Calculated properties

At the r2SCAN level, a neutral Zr interstitial in Zr4Bi3 [I-43d] (28-atom cell) shows a largest host-atom relaxation distance of 0.291 Å. According to r2SCAN, the neutral H interstitial in TeZr$_{7}$ [Fm-3m] (32-atom simulation cell) has a largest host-atom relaxation distance of 0.116 Å. According to r2SCAN, the neutral N interstitial in Ir$_{3}$W$_{2}$Zn [P4/mmm] (24-atom simulation cell) has a largest host-atom relaxation distance of 0.225 Å. According to PBEsol, a neutral O self-interstitial in Br$_{2}$H$_{4}$MgO$_{2}$ [C2/m] (27-atom simulation cell) has a largest host-atom relaxation distance of 1.113 Å. At the r2SCAN level, a neutral H interstitial in SnGe [Cm] (36-atom cell) shows a largest host-atom relaxation distance of 0.655 Å. According to r2SCAN, the neutral H interstitial in A15 SiW$_{3}$ [Pm-3n] (32-atom simulation cell) has a largest host-atom relaxation distance of 0.120 Å.